DFT results

Rh2B (P63/mmc) by a learned potential, on a structure that the potential relaxed and DFT didn't → equilibrium volume V0 from ML force field relaxation only (no DFT relaxation) 11.33 Å^3/atom, MLFF formation energy E_form of the MLFF-optimised structure without DFT re-optimisation -0.226 eV/atom, machine-learned force field energy above the hull of competing phases (MLFF-optimised geometry, not optimised by DFT) 50 meV per atom
NaBrF4 (I-4) by a learned potential, on a structure that the potential relaxed and DFT didn't → equilibrium volume V0 from ML force field relaxation only (no DFT relaxation) 17.16 Å^3/atom, MLFF formation energy E_form of the MLFF-optimised structure without DFT re-optimisation -1.523 eV/atom, machine-learned force field energy above the hull of competing phases (MLFF-optimised geometry, not optimised by DFT) 65 meV per atom
Nb2Zn (I4/mmm) by a learned potential, on a structure that the potential relaxed and DFT didn't → equilibrium volume V0 from ML force field relaxation only (no DFT relaxation) 16.69 Å^3/atom, MLFF formation energy E_form of the MLFF-optimised structure without DFT re-optimisation 0.043 eV/atom, machine-learned force field energy above the hull of competing phases (MLFF-optimised geometry, not optimised by DFT) 141 meV per atom
LiAgFeNbO5 (C2) by a learned potential, on a structure that the potential relaxed and DFT didn't → equilibrium volume V0 from ML force field relaxation only (no DFT relaxation) 12.08 Å^3/atom, MLFF formation energy E_form of the MLFF-optimised structure without DFT re-optimisation -1.998 eV/atom, machine-learned force field energy above the hull of competing phases (MLFF-optimised geometry, not optimised by DFT) 72 meV per atom